Computed values

tetragonal Ca2NbO4 (I4/mmm) was studied in PBEsol+DMFT, where its electronic heat capacity coefficient γ equals 10.843 mJ/(mol K²). Within r²SCAN, rhombohedral EuCuO2 (R-3m) is found to have an energy above hull of 0.0 meV/atom, a cohesive energy of 5.11 eV/atom, a states at Fermi level of 0.29 per eV per atom, an unenhanced Sommerfeld coefficient of 2.76 mJ/(mol K²) and a density of 6.28 g/cm³. Within r²SCAN, harmonic, at constant volume, monoclinic Co2Al9 (P21/c) is found to have a harmonic heat capacity at 298 K by r2SCAN of 240 J/(mol K). cubic ordered ZnSe0.75S0.25 (P-43m) was studied in r²SCAN, where its volume at 300 K equals 22.11 Å³/atom, its density at 300 K equals 4.98 g/cm³, its static bulk modulus equals 68 GPa, its bulk modulus at 0 K equals 67 GPa, its bulk modulus at 300 K equals 66 GPa and its heat capacity at constant pressure at 300 K equals 47.2 J/(mol K).